r²SCAN predicts that TiPdCu₂ (space group Pmmn) has a ΔEf of -0.31 eV per atom.
r²SCAN gives Zn2(SeO4)(TeO3) (space group P21) a K0 of 49 GPa.